DFT results

Compound, Space group, System, Method, Remark, Result, experiment
ordered In0.75Ga0.25Sb, P-43m, -, r2SCAN+rVV10, -, conduction-band density-of-states effective mass 0.013 m0; conduction band effective density of states Nc at 300 K 3.8e+16 per cm³; energy distance from the lowest conduction band to the next 1.14 eV; hole effective mass 0.34 m0; hole DOS mass mdh 1.1 m0; 300 K effective density of valence-band states NV 2.9e+19 per cm³, -
BaPuTi2O6, Pmmm, -, r2SCAN+U, -, Fermi-level density of states g(EF) in the presence of SOC 0.31 per eV per atom, -
KAgSrCl4, P21/m, -, r2SCAN+rVV10 shifted to the HSE06 gap, -, "direct absorption onset at α = 1 μm⁻¹ 4.98 eV; calculated optical absorption onset relative to Eg 0.30 eV; direct absorption onset at α = 10 μm⁻¹ 6.21 eV; direct optical absorption coefficient α at λ = 589 nm 0.00 per μm; ideal solar cell efficiency η (thickness L = 0.5 μm, direct absorption) 0.0 %", -
Y2S, P-3m1, -, r2SCAN+rVV10, -, net spin moment 0.00 μB/atom, -
CrSn2F11, Iba2, -, HSE, -, calculated Eg (direct) 4.32 eV; calculated Eg^SOC 4.32 eV, -
Cs2KInCl6, R-3, -, TPSSh, -, calculated minimum direct band gap 4.861 eV, -
wurtzite BeO, P6_3mc, -, DD-RSH-CAM, -, 50th-percentile optical transition energy 18.76 eV, -
AuSeO3, P-1, "F on O's site, site 2i at 0.39 0.06 0.82, in equilibrium with the phases into which the crystal would decompose", r2SCAN+rVV10 with HSE06 band edges, -, formation energy ΔEf with the Fermi level at the center of the bandgap 1.16 eV, -
monoclinic TaAs2(10-1) grown on tetragonal BaAu2O4(112), -, -, r2SCAN+rVV10, this method failed a lab check: work of separation, ideal work of separation (W_sep) 2.42 J m⁻², -
Fe2BiSbO8, Immm, +1.6% uniaxial strain along [100], GGA-PBEsol, without LO-TO splitting, ω_max(Γ) 684 cm-1, -
ZrSe3, P2_1/m, -1% uniaxial strain along [010], HSE06+D3(BJ), without LO-TO splitting, ω_max(Γ) 312 cm-1, "unstrained ZrSe3 (ZrSe3 type, P21/m): highest zone-centre phonon = 302 cm⁻¹ (Ag mode, Se-Se pair stretch, Raman)"
Sc2S3, C2/m, "Li at an interstitial site, in the growth that favours it most", r2SCAN with HSE06 band edges, -, "E_f(q = +1, EF = E_VBM) -1.91 eV; E_f(q = 0, EF = E_VBM) -0.01 eV", -
ZrAg6Al, P4/mmm, -, GGA-PBEsol, -, electronic density of states near the Fermi level (within about 0.2 eV) 0.435 states/eV per atom; C11 192.6 GPa; C12 41.35 GPa; C13 108.0 GPa; C33 159.9 GPa; C44 47.57 GPa, -
Y2Ir2Zn, C2/c, -, r²SCAN, -, bulk modulus B0 115 GPa, -
K5ClF4, R-3m, -, HSE, -, calculated Eg (direct) 6.06 eV; calculated Eg^SOC 6.02 eV, -
TmNpO4, R-3m, -, HSE, 4f levels left out, calculated Eg 2.56 eV, -
ZrV2Ga4, I4/mmm, -, r²SCAN, "The state that began with all its spins parallel has lost its moments, and lies 106 meV per spin above this order in r2SCAN, which is far less than parallel spins do in the model. So its spins don't follow the model, and none of these values can be relied on", mean combined spin moment of each V atom and the polarization it induces 0.94 Bohr magnetons, -
BaxRu1−xO (x = 0.969), Fm-3m, randomly mixed alloy, r²SCAN, -, mixing energy 10.4 meV atom⁻¹; regular-solution coefficient of the mixing energy 0.690 eV per shared site; spin magnetisation per atom 0.03 μB/atom; ρ 6.01 g/cm^3; (V − V_Vegard)/V_Vegard 0.8 %, -
Au3Pt4Si, P4/mmm, at 9 GPa, GGA-PBEsol, -, average volume per atom 14.9 A^3/atom, -
CaZn2Se3, P3m1, -, optB86b-vdW, -, average volume per atom 26.5 A^3/atom, -
C6H12N2S2, P21/c, -, r2SCAN+rVV10, -, vibrational free energy F_vib at T = 50 K 231 meV atom⁻¹; vibrational free energy F_vib at T = 100 K 230 meV atom⁻¹; vibrational free energy F_vib at T = 200 K 225 meV atom⁻¹; vibrational free energy F_vib at T = 298 K 217 meV atom⁻¹; vibrational free energy F_vib at T = 600 K 177 meV atom⁻¹; vibrational free energy F_vib at T = 1000 K 89 meV atom⁻¹, -
Er(SeO3)F, P2_1/c, -, r²SCAN, -, me* at 8° from the (100) plane normal 1.0 m0; me*[010] 1.7 m0; conduction-band effective mass at 8° from the c axis 3.7 m0, -
Ba2CoReO6, Fm-3m, "neutral Co-on-Re antisite, 40-atom cell", WC, "not the ground state; doubtful: the moment doesn't fit the electron count, so bands are partly filled on this k-mesh", net spin magnetic moment per cell 14.67 Bohr magnetons; largest on-site spin moment 2.391 Bohr magnetons, -
NaMgAs, P4/nmm, -, r2SCAN+rVV10, -, calculated Eg 1.70 eV, -